Calculations on SrTiInSi2 (P-1) with r2SCAN meta-GGA yield a magnetic moment per atom of 0.00 Bohr magnetons per atom.

With r2SCAN+rVV10, we obtain for Pd2SnBi2 (Cmcm) a ρ of 10.69 g/cm3, a decomposition energy (negative if stable) of 69 meV atom⁻¹, an E_coh of 3.77 eV/atom and a density of states at the Fermi level of 0.50 per eV per atom.

Calculations on SrPd2Ge (Pmmn) with r2SCAN meta-GGA yield a spectral width of the hyperbolic regime of 0.96 eV and an average interband ε₂ between 800 and 2500 nm of 21.

Calculations on Zr2Si3C5 (I-4m2) with MACE-MPA-0 (machine-learned potential) yield an elastic constant C44 of 20.82 GPa and a Hill-averaged Poisson ratio of 0.396.

With PBEsol+D3(BJ), we obtain for BaCaZn2Bi2H2 (Pm) (2 + 2 superlattice) (remark: doubtful: it includes the strain energy of another functional's geometry) a ΔE_f of -0.52 eV/atom.

With HSE06 hybrid DFT, we obtain for H_i–C_Si in beta-silicon carbide a defect magnetic moment μ in the q = +1 state of 0 Bohr magnetons and a defect magnetic moment μ in the q = 0 state of 1 Bohr magnetons.

Calculations on TiW2Mo4Al (R3m) (R3m-ordered, unlike-pair fraction 75%) with r2SCAN meta-GGA yield a near-Fermi-level density of states (DOS, window half-width ≈ 0.4 eV) of 0.799 states/eV per atom and an energy per atom referenced to the R-3m-ordered phase with 100% unlike pairs of 5.793 meV atom⁻¹.

With MACE-MPA-0 (machine-learned potential), we obtain for SrIrFeB2 (I-4m2) a lowest optical phonon frequency at Γ (imaginary shown as negative) of 87.29 1/cm.